Simulation summary

ZnRhTe (space group F4̄3m, no. 216) by PET-OMAD-S (machine-learned potential) -> cell volume (Z = 4) 227.6 Å³
ordered Ge₀.₇Sn₀.₃ (space group Imm2, no. 44) by DFT (PBEsol) -> unit cell volume (20 atoms) 525.7 Å³